First-principles data

With PBEsol, we obtain for Sc4GaN5 [I4/m] a formation energy of -1.7 eV per atom.